Simulation summary

With HSE06, we obtain for lithium boronitride (Li3BN2) in P21/c, monoclinic a net moment of 0.00 μB/formula unit.
Calculations on Mn2AgAu8 in C2/m with r2SCAN yield a total magnetic moment of 0.00 μB per formula unit.